At the PBEsol+DMFT level, Rh₄CuAl₃ (R3̄m) (-0.5% uniaxial strain parallel to [11̄00]) shows a γ of 7.600 mJ/(mol K²).